IGZO [R3m, no. 160], Li-for-Ga substitution (Li_Ga) by r2SCAN with HSE06 band edges -> ZPL of the conduction-band-to-defect transition (initial charge state -1) 1.22 eV, ⟨ħω⟩ (e⁻ capture, initial q = -1) 48 meV, classical CC-diagram barrier to nonradiative electron trapping by a defect of charge -1 0.03 eV
Mg₅ZnO₆ [C2/m, no. 12], native O interstitial (Oᵢ) by r2SCAN with HSE06 band edges (remark: further charges may be stable) -> ZPL energy for hole capture by the -2 charge state 4.35 eV, Franck-Condon shift dFC for capture of a hole by a center of charge -2 2.03 eV, average phonon energy for hole capture in charge state -2 47 meV, lower bound to the Huang-Rhys S factor for hole capture at a centre in charge state -2 42.9, classical activation energy for non-radiative capture of a hole by the defect with charge -2 0.66 eV, Eem (radiative h⁺ capture, initial charge -2) 2.32 eV
Ca2Ti3O8 [C2/m], Al on Ti's site, site 2a at 0 0 0 by r2SCAN with HSE06 band edges (remark: further charges may be stable) -> ZPL of the conduction-band-to-defect transition (initial charge state 0) 3.41 eV, relaxation energy E_rel (electron capture, initial charge 0) 1.43 eV, ⟨ħω⟩ (e⁻ capture, initial q = 0) 65 meV, lower bound on the HR factor for electron capture at charge 0 21.9, classical CC-diagram barrier to nonradiative electron trapping by a defect of charge 0 0.69 eV, photoluminescence peak energy for radiative recombination of a conduction-band electron with the defect in charge state 0 1.98 eV
AgIr(SO₄)₂ [C2/m, no. 12], C-for-O substitution (C_O), Wyckoff 8j, x = 0.02, y = 0.26, z = 0.29 by r2SCAN with HSE06 band edges -> ZPL energy for hole capture by the -1 charge state 2.26 eV, Franck-Condon shift dFC for capture of a hole by a center of charge -1 0.66 eV, average phonon energy for hole capture in charge state -1 84 meV, classical activation energy for non-radiative capture of a hole by the defect with charge -1 0.97 eV, Eem (radiative h⁺ capture, initial charge -1) 1.60 eV, PL band width W(300 K) for hole capture by the -1 state 0.58 eV
Ba₂P₂TeO₉ [P1̄, no. 2], K-for-Ba substitution (K_Ba), Wyckoff site 2i, x = 0.37, y = 0.81, z = 0.42 by r2SCAN with HSE06 band edges (remark: further charges may be stable) -> ZPL of the conduction-band-to-defect transition (initial charge state 0) 3.67 eV, relaxation energy E_rel (electron capture, initial charge 0) 1.35 eV, ⟨ħω⟩ (e⁻ capture, initial q = 0) 69 meV, lower bound on the HR factor for electron capture at charge 0 19.7, classical CC-diagram barrier to nonradiative electron trapping by a defect of charge 0 1.00 eV, photoluminescence peak energy for radiative recombination of a conduction-band electron with the defect in charge state 0 2.32 eV
SrCa₃Ge₂ [Pmc2₁, no. 26], Ge monovacancy (V_Ge), on the 2a site, fractional coordinates 0, 0.36, 0.76 by r2SCAN with HSE06 band edges (remark: further charges may be stable) -> ZPL energy for hole capture by the +1 charge state 0.48 eV, Franck-Condon shift dFC for capture of a hole by a center of charge +1 0.16 eV, average phonon energy for hole capture in charge state +1 21 meV, lower bound to the Huang-Rhys S factor for hole capture at a centre in charge state +1 7.8, classical activation energy for non-radiative capture of a hole by the defect with charge +1 0.16 eV, Eem (radiative h⁺ capture, initial charge +1) 0.32 eV
wurtzite gallium mononitride [P6₃mc, no. 186], Be-for-Ga substitution (Be_Ga) by DD-RSH-CAM -> ZPL of the conduction-band-to-defect transition (initial charge state 0) 2.54 eV, relaxation energy E_rel (electron capture, initial charge 0) 1.21 eV, ⟨ħω⟩ (e⁻ capture, initial q = 0) 48 meV, lower bound on the HR factor for electron capture at charge 0 25.3, classical CC-diagram barrier to nonradiative electron trapping by a defect of charge 0 0.36 eV, photoluminescence peak energy for radiative recombination of a conduction-band electron with the defect in charge state 0 1.33 eV
Ca2BiO2(AsO4) [Cmc21], Mo on As's site by r2SCAN with HSE06 band edges -> ZPL energy for hole capture by the 0 charge state 2.99 eV, Franck-Condon shift dFC for capture of a hole by a center of charge 0 1.40 eV, average phonon energy for hole capture in charge state 0 65 meV, lower bound to the Huang-Rhys S factor for hole capture at a centre in charge state 0 21.7, classical activation energy for non-radiative capture of a hole by the defect with charge 0 0.45 eV, Eem (radiative h⁺ capture, initial charge 0) 1.59 eV
Bi₂W₂O₉ [Pbcn, no. 60], Sn-for-Bi substitution (Sn_Bi) by r2SCAN with HSE06 band edges -> ZPL energy for hole capture by the -1 charge state 2.19 eV, Franck-Condon shift dFC for capture of a hole by a center of charge -1 1.01 eV, average phonon energy for hole capture in charge state -1 53 meV, lower bound to the Huang-Rhys S factor for hole capture at a centre in charge state -1 18.9, classical activation energy for non-radiative capture of a hole by the defect with charge -1 0.35 eV, Eem (radiative h⁺ capture, initial charge -1) 1.18 eV
beta-magnesium molybdate, native O interstitial (Oᵢ) by r2SCAN with HSE06 band edges (remark: further charges may be stable) -> ZPL energy for hole capture by the -2 charge state 3.00 eV, Franck-Condon shift dFC for capture of a hole by a center of charge -2 1.39 eV, average phonon energy for hole capture in charge state -2 32 meV, lower bound to the Huang-Rhys S factor for hole capture at a centre in charge state -2 43.5, classical activation energy for non-radiative capture of a hole by the defect with charge -2 0.47 eV, Eem (radiative h⁺ capture, initial charge -2) 1.61 eV